First-principles data

We ran r²SCAN on Mg2Co5GaSi2 [P4/mbm] and found that its unit-cell volume (Z = 2) is 252.0 Å³.

When AuCu [C2/m] is calculated with r²SCAN, the cell volume (4 atoms) is 58.11 Å³.